r2SCAN+rVV10 gives CdInSbTe (R3m) a cadmium phonon band centre of 94 cm^-1, an indium phonon band centre of 114 cm^-1, an antimony phonon band centre of 122 cm^-1 and a tellurium phonon band centre of 106 cm^-1.